Calculated properties

Calculations on La6In5Sn (space group Cmmm, No. 65) with DFT (r2SCAN) yield a unit-cell volume of 742.6 Å³ and a number of formula units Z of 2.